With r2SCAN, we obtain for SrMg12 (I4/mmm) a C11 of 80.1 GPa, a C12 of 8.5 GPa, a C13 of 19.6 GPa, a C33 of 64.6 GPa, a C44 of 23.2 GPa and a C66 of 20.9 GPa.
Calculations on CeZn3 (Pnma, No. 62) with r2SCAN yield a C11 of 76.6 GPa, a C12 of 48.2 GPa, a C13 of 43.2 GPa, a C22 of 129 GPa, a C23 of 26.9 GPa and a C33 of 124 GPa.
Calculations on MgNiRh2B (P4/mmm, No. 123) with r2SCAN yield a C11 of 403 GPa, a C12 of 98.8 GPa, a C13 of 79.4 GPa, a C33 of 341 GPa, a C44 of 64.6 GPa and a C66 of 89.0 GPa.
Calculations on Zn6Ga2Al (P-1, No. 2) with r2SCAN yield a C44 of 44.0 GPa, a C55 of 14.0 GPa, a C66 of 43.3 GPa, a C14 of 18.4 GPa, a C15 of -1.0 GPa and a C16 of 0.7 GPa.
With r2SCAN, we obtain for Sc4Rh2PtAu (R-3m, No. 166) a C11 of 199 GPa, a C12 of 115 GPa, a C13 of 106 GPa, a C33 of 203 GPa, a C44 of 36.8 GPa and a C14 of -10.5 GPa.
Calculations on Sc4FeRh5 (P4/mmm, No. 123) with r2SCAN yield a C11 of 252 GPa, a C12 of 117 GPa, a C13 of 105 GPa, a C33 of 261 GPa, a C44 of 64.4 GPa and a C66 of 65.9 GPa.
Calculations on Ba2InSn7 (P-4m2) with r2SCAN yield a C11 of 62.9 GPa, a C12 of 41.0 GPa, a C13 of 25.6 GPa, a C33 of 57.4 GPa, a C44 of 10.6 GPa and a C66 of 2.3 GPa.
Calculations on Ba2PtAg (P2_1/m, No. 11) with r2SCAN yield a C11 of 47.8 GPa, a C12 of 26.6 GPa, a C13 of 21.0 GPa, a C22 of 53.9 GPa, a C23 of 29.4 GPa and a C33 of 52.4 GPa.